{"formula": "PtAuF6", "sg": "C2/c", "xc": "r2SCAN", "electron effective mass along an axis tilted 15 degrees from [10−1] [m_0]": 9.7, "effective electron mass in the b direction [m_0]": 28, "electron effective mass along an axis tilted 21 degrees from [101] [m_0]": 33}
{"formula": "cubic Au1 Pd1 Pt1 Zn1", "sg": "F-43m", "xc": "r2SCAN", "average Bader volume of Pd [Å3]": 15.5, "average Bader volume of Pt [Å3]": 18.2, "average Bader volume of Au [Å3]": 16.8, "average Bader volume of Zn [Å3]": 11.0}
{"formula": "monoclinic As1 Au1 O4", "sg": "Cc", "xc": "r²SCAN + SOC", "r2SCAN+SOC band gap [eV]": 2.14}
{"formula": "orthorhombic As1 Eu3 Se2", "sg": "Immm", "xc": "r²SCAN+rVV10", "magnetization M [μ_B/atom]": 3.33}
{"formula": "orthorhombic Mn2 O8 W1 Zr1", "sg": "Cmmm", "xc": "r²SCAN+U and HSE06", "highest longitudinal-optic (LO) polar mode frequency [cm^-1]": 796}
{"formula": "tetragonal Ge2 Mn1 Mo1 Sm1", "sg": "P4/nmm", "xc": "r2SCAN", "remark": "4f moments left out", "magnetization M [μ_B/atom]": 0.00}
{"formula": "orthorhombic La2 Sc1 Y1", "sg": "Pmmm", "xc": "r2SCAN", "bulk modulus K [GPa]": 34}
{"formula": "Ba2BiSbO6", "sg": "Fm-3m", "xc": "r2SCAN", "bulk modulus K [GPa]": 134}
{"formula": "MnFe5Ga4", "sg": "P4/mmm", "case": "+2.25% shear strain between [100] and [001]", "xc": "PBEsol", "magnetization M [μ_B/atom]": 0.44}
{"formula": "tetragonal CdCrO4 (cadmium chromate)", "sg": "I4_1/a", "xc": "r2SCAN", "electron Fröhlich coupling constant α": 3.42, "Eb of the large electron polaron [meV]": 152.0, "Fröhlich hole–LO-phonon coupling constant α": 3.82, "large hole polaron binding energy [meV]": 171.1, "hole large-polaron effective mass [m_0]": 5.214, "ε∞ (polaron model input)": 4.94}
{"formula": "CuAu-ordered GaAlN2", "case": "+1.12% shear strain between [100] and [001]", "xc": "PBEsol", "calculated minimum vertical band gap [eV]": 2.764}
{"formula": "hexagonal Fe2 La1 Ni3", "sg": "P6/mmm", "xc": "r2SCAN", "imaginary part of the interband dielectric function at 0.5 eV": 52, "imaginary part of the interband dielectric function at 0.75 eV": 70, "imaginary part of the interband dielectric function at 1 eV": 48, "imaginary part of the interband dielectric function at 1.25 eV": 33, "imaginary part of the interband dielectric function at 1.5 eV": 25, "imaginary part of the interband dielectric function at 2 eV": 24}
{"formula": "tetragonal Ag1 Pd4 Pt4", "sg": "I4/mmm", "xc": "r2SCAN", "ε1 at 633 nm": -19, "imaginary dielectric function ε2(633 nm)": 19}
{"formula": "Pt(111) on a Sr2GeSe4(010) substrate", "xc": "r²SCAN+rVV10 with HSE06 band edges", "remark": "this method failed a lab check: a barrier's change between two metals on one substrate", "n-type barrier height [eV]": 0.847, "p-type barrier height [eV]": 1.79}
{"formula": "ZrTaS2Te2", "sg": "P3m1", "xc": "SOGGA", "density of states within about 0.2 eV of the Fermi energy [states/eV per atom]": 0.591}
{"formula": "Mg2NbPt3", "sg": "P4/mmm", "xc": "r2SCAN", "resistivity × MFP, worst axis [×10⁻¹⁶ Ω m²]": 11.4}